Crystal; Space group; Functional; Result
ScTiSnN; P-3m1; HSE06; unit cell volume (Z = 2) 124.0 Å³
MgNiCu; Imma; r²SCAN+rVV10; "unit cell volume 159.1 Å³; number of atoms in the cell 12"
Al2FeLi; Fm-3m; r2SCAN; unit cell volume (Z = 4) 212.3 Å³
PdAu; Pmma; r2SCAN; "unit cell volume 64.92 Å³; number of formula units Z 2"